Calculated properties

AM05 predicts that Mn3O4 in I41/amd has a cell volume of 303.0 Å³ and a number of formula units Z of 4.

DFT-PBEsol predicts that Ga3NP2 in P3m1, #156 has a cell volume (6 atoms) of 102.6 Å³.

SG4 gives ZrRhAg2 in I4/mmm, #139 a cell volume (Z = 2) of 132.2 Å³.

PBE0 gives CsAg2CeCl6 in R3, #146 a cell volume (hexagonal axes) of 912.9 Å³ and a number of formula units Z of 3.

MACE-MPA-0 (machine-learned potential) predicts that Sc2ZrO5 in Cmc21, #36 has a cell volume (Z = 4) of 446.8 Å³.

SevenNet-0 (machine-learned potential) predicts that RuTa3O8 in R-3, #148 has a cell volume (hexagonal axes) of 390.6 Å³, a number of atoms in the cell of 36 and a volume per atom of 10.85 Å³.

PET-OMat-S (machine-learned potential) gives ZrNb2MoN4 in P2/m a cell volume of 89.47 Å³ and a number of formula units Z of 1.

DFT-PBEsol predicts that Ca4GaTaO8 in Cmmm, #65 has a cell volume of 355.3 Å³ and a number of formula units Z of 2.

DFT-r2SCAN gives CoNi3Cu2In2 in Fmmm, #69 a cell volume of 419.6 Å³, a number of atoms in the cell of 32 and a volume per atom of 13.11 Å³.

rev-vdW-DF2 predicts that Li3NiCoMnO6 in C2, #5 has a cell volume (24 atoms) of 201.4 Å³.

DFT-HSE06 predicts that B1 magnesium monosulfide has a cell volume (8 atoms) of 140.3 Å³.

r²SCAN+rVV10 predicts that Cs3Pb2Br7 in I4/mmm has a cell volume (24 atoms) of 1012 Å³.

r²SCAN+rVV10 predicts that SrZnSi in P63/mmc, #194 has a cell volume (Z = 2) of 141.2 Å³.

DFT-r2SCAN predicts that MnFe2Ga3 in Cmmm, #65 has a cell volume of 158.9 Å³ and a number of formula units Z of 2.

r²SCAN+rVV10 predicts that LaMn2Ge2 in Fmmm, #69 has a cell volume (20 atoms) of 397.2 Å³.

SevenNet-0 (machine-learned potential) gives Ca2TiSnO6 in P4/mmm a cell volume of 126.1 Å³ and a number of formula units Z of 1.